{"formula": "CaSrSe4", "sg": "No. 12", "xc": "MACE-MPA-0 (machine-learned potential)", "cell volume [Å³]": 353.2, "number of atoms in the cell": 12, "volume per atom [Å³]": 29.43}
{"formula": "CuRhHf4", "sg": "No. 123", "xc": "DFT-r2SCAN", "cell volume (6 atoms) [Å³]": 111.8}